crystal	space group	case	functional	remark	result	observed
FeTiSi	P-62m, #189	-	r2SCAN meta-GGA	metallic, and in good metals electrons carry most of the heat	bulk/shear modulus ratio 1.57; longitudinal acoustic velocity 7.29 km/s; transverse sound velocity 4.28 km/s; mean acoustic wave velocity 4.74 km/s; Debye temperature 598 K; κL,min 1.6 W m⁻¹ K⁻¹	-
SnIrFe6	C2/m, #12	-	DFT (PBEsol)	-	average volume per atom 13 A^3/atom	-
ZrLi2GeN2O2	Pmm2, #25	-	DFT-LDA	doubtful	mean high-frequency relative permittivity 6.676; long-wavelength index of refraction (isotropic average) 2.584	-
R-3c AlF3(10-14) on R-3m KLuS2(10-14)	-	-	r²SCAN+rVV10	-	work of separation 0.74 J/m2; shortest distance across the interface 2.15 Å; interface dipole potential 2.55 eV	-
Pd5TcSc6	Cmmm, #65	(132) facet	DFT (PBEsol)	-	WF 3.9 eV	-
Pt3Li4O8	R-3m, #166	-	r2SCAN meta-GGA	-	calculated minimum vertical gap between the valence and conduction bands 1.71 eV; calculated Eg^SOC 1.75 eV	-
MoS2(0001) [P63/mmc] with a HfO2(101) [P42/nmc] overlayer	-	-	r²SCAN+rVV10 with HSE06 band edges	-	valence band offset of HfO2 with respect to MoS2 -2.39 eV; conduction band offset of HfO2 with respect to MoS2 2.47 eV	the interface of HfO2 with MoS2: conduction band offset = 1.52 eV (HfO2's edge is the higher, monolayer MoS2)
O3-CoNaO2	R-3m, #166	-	r²SCAN+U	-	highest polar longitudinal optical phonon frequency 680 1/cm	-
NbSmNaKO5	P4/nmm, #129	-	r2SCAN meta-GGA	-	electron Fröhlich coupling constant 3.49; polaron binding energy E_pol (electron) 190 meV; polaron effective mass m*p (electron) 1.8 m0; Fröhlich α (holes) 5.87; average energy of the polar longitudinal-optic modes 52 meV	-
ZrHfO4	Pc, #7	yttrium substitutional on hafnium neighboring an yttrium substitutional on zirconium, chemically ordered alloy	PBE0	the host may rearrange around Y_Hf–Y_Zr(+1)	(+1/0) charge transition level above the VBM 0.93 eV	-
VCrLaCaO6	Pc, #7	-	r²SCAN+rVV10	-	bulk modulus 197 GPa	-
NpSc2Ba3O9	P-3m1, #164	-	r²SCAN+U	-	local magnetic moment on Np 1.04 Bohr magnetons	-
Mn3Li2GeO8	C2/m, #12	-	r²SCAN+U	-	effective density of states at the valence band edge at 300 K 2.2e+20 cm⁻³; energy separation to the next valence band of the same spin 1.63 eV; energy separation between the spin-up and spin-down valence-band maxima 0.03 eV	-
CoRu3Hf4	Pmmm, #47	+0.5% biaxial strain parallel to (001)	DFT-LDA	-	magnetic moment 0.0 μB/atom	-
AuLi3S2	Ibam, #72	n-type conduction	HSE06 with spin–orbit coupling	-	S (600 K, doping 1e+18 cm⁻³) -528 μV K⁻¹; S (600 K, doping 1e+19 cm⁻³) -331 μV K⁻¹; S (600 K, doping 1e+20 cm⁻³) -151 μV K⁻¹; S (600 K, doping 1e+21 cm⁻³) -32 μV K⁻¹	-
Ag2SiSe3	Cc, #9	n-type conduction	r²SCAN with spin–orbit coupling	-	S (600 K, doping 1e+18 cm⁻³) -395 μV K⁻¹; S (600 K, doping 1e+19 cm⁻³) -206 μV K⁻¹; S (600 K, doping 1e+20 cm⁻³) -68 μV K⁻¹	-
Sr2LuInTe4	P2/m	at 1 GPa	r2SCAN meta-GGA	-	average volume per atom 34 A^3/atom	-
RuScSrO6	P312, #149	-	r2SCAN meta-GGA	-	density of states at the Fermi level 0.33 per eV per atom	-
ZnGdCsTeSe2	Cmcm, #63	-	r²SCAN+rVV10	-	5p-projected electron count per Cs site in the occupied bands 6.0; DOS-weighted average of E − E_VBM over occupied Cs 5p states -8.23 eV; 5d-projected electron count per Gd site in the occupied bands 1.9; 4f-projected electron count per Gd site in the occupied bands 7.1; DOS-weighted average of E − E_VBM over occupied Gd 4f states -4.69 eV; 3d-projected electron count per Zn site in the occupied bands 10	-
Ni2Mg3Sc2	Cmmm, #65	-	r2SCAN meta-GGA	-	enthalpy of formation -0.3 eV per atom	-
Ca2BeN2	I4/mmm	-	r2SCAN meta-GGA	-	bulk modulus 93 GPa	-
Al4AuY	Cmcm, #63	-	r2SCAN meta-GGA	-	reflectivity at 450 nm 62 %; reflectivity at 550 nm 61 %; reflectivity at 633 nm 62 %; reflectivity at 650 nm 61 %	-
Pd2YSb	Fm-3m, #225	-	DFT (PBEsol)	-	average volume per atom 19 A^3/atom	-
Zr4HfN6	Cmcm, #63	-	r2SCAN meta-GGA	-	reflectivity at 450 nm 23 %; reflectivity at 550 nm 15 %; reflectivity at 633 nm 21 %; reflectivity at 650 nm 26 %	-